First-principles data

orthorhombic Ba<sub>2</sub>TiTaO<sub>6</sub> [No. 71] by r²SCAN+U shifted to the HSE06 gap => refractive index at 589 nm (along a) 2.41, refractive index at 589 nm (along b) 2.54, refractive index at 589 nm (along c) 2.55